Computed values

formula	symmetry	case	method	median speed (heat carriers along the worst direction) [km/s]	median lifetime (heat carriers along the worst direction) [ps]
AgSbS	Pnma	at 300 K	r²SCAN+rVV10	0.85	3.5